Computed values

Q: What does PET-OMAD-S (machine-learned potential) give for CuAu-type NaBi?
A: The unit cell volume is 55.57 Å³ and the number of formula units Z is 1.